| formula | space group | case | theory | result |
|---|---|---|---|---|
| IrRuV$_2$ | P2$_1$/m | - | DFT (r2SCAN) | Fermi-level DOS including spin-orbit effects 0.61 per eV per atom; cohesive energy including spin-orbit coupling 5.89 eV/atom |
| Pnma NiGe(001) on I4/mmm Ca4As2O(101) | - | - | r2SCAN+rVV10 | minimum distance across the interface d$_{min}$ 2.47 Å; interfacial dipole shift 2.15 eV |
| Ir$_2$CoFe | I$\bar{4}$m2 | 193Ir Mössbauer parameters | DFT (r2SCAN) | mean isomer shift δ with respect to metallic iridium 0.68 mm/s |
| Ge5SSeTe3 | Cm | biaxially strained by +2% in the (001) plane | DFT-PBEsol | lowest Γ-point phonon frequency excluding acoustic modes (imaginary reported as negative) 37.04 cm⁻¹ |